First-principles data

Heusler Fe2TiAl, (110) surface | RPBE | adsorption energy of CH3 by RPBE 0.27 eV